Computed values

crystal  symmetry  functional  heat capacity at 50 K and constant volume [J/(mol K)]  heat capacity at 100 K and constant volume [J/(mol K)]  heat capacity at 200 K and constant volume [J/(mol K)]  heat capacity at 298 K and constant volume [J/(mol K)]  heat capacity at 600 K and constant volume [J/(mol K)]  heat capacity at 1000 K and constant volume [J/(mol K)]
KHC3O2  P21/c  DFT-r2SCAN  24.5  49.0  74.9  93.8  130.2  151.2
SbPoCl  P63mc, #186  r2SCAN+rVV10  42.0  63.0  71.4  73.2  74.4  74.7